First-principles data

[r²SCAN+D3(BJ)-ATM] Au2 Ca1 S1 Si1 Te3 (space group Cm, #8): unit-cell volume = 443.1 Å³, number of atoms in the cell = 16, volume per atom = 27.69 Å³